Formula	Symmetry	System	Functional	Remark	Highest Γ-point phonon frequency [1/cm]
LiZnPO4	#82	uniaxial [100] strain of +1%	DFT-PBEsol	without LO-TO splitting	1002
La3Ir	#62	-	DFT (r2SCAN)	without LO-TO splitting	134
Cu3Ni3Sn2	#69	(100) plane strained biaxially by -3%	DFT-PBEsol	without LO-TO splitting	267
SrTi6O13	#2	-	r2SCANh	without LO-TO splitting	869
SrSc2O4	#40	-	DFT-PBEsol	without LO-TO splitting	728
PbC2O4	#15	at the lattice parameters of SnC2O4	r2SCAN+rVV10	without LO-TO splitting	1618
SrAl2ZrO6	R32	-	rigid-ion Morse (force field)	without LO-TO splitting	903
SrPb2Te3	#71	-	DFT (r2SCAN)	without LO-TO splitting	139
ScNi2InN	P4/mmm	-	DFT-PBEsol	without LO-TO splitting	594
Mg2Ge3O8	#12	-	DFT (r2SCAN)	without LO-TO splitting	770
Si7Ge9	P3m1	-	GFN1-xTB (tight binding)	without LO-TO splitting	438
C20H10N2	P-1	at 1.5 GPa	PET-OMAD-S+D3(BJ) (machine-learned potential)	without LO-TO splitting	3129